{"formula": "Ba2InRuO6", "sg": "P-3m1, #164", "xc": "r2SCAN shifted to the HSE06 gap", "calculated blueshift of the absorption onset from the bandgap [eV]": 0.29, "direct absorption onset at α = 10 μm⁻¹ [eV]": 3.08, "α_direct at λ = 589 nm [per μm]": 0.00, "ideal PCE at 0.5 μm absorber thickness (direct transitions only) [%]": 6.3}
{"formula": "AgMnSe2", "sg": "Pm, #6", "xc": "r2SCAN shifted to the HSE06 gap", "calculated blueshift of the absorption onset from the bandgap [eV]": 0.61, "direct absorption onset at α = 10 μm⁻¹ [eV]": 1.57, "α_direct at λ = 589 nm [per μm]": 29, "ideal PCE at 0.5 μm absorber thickness (direct transitions only) [%]": 12.3}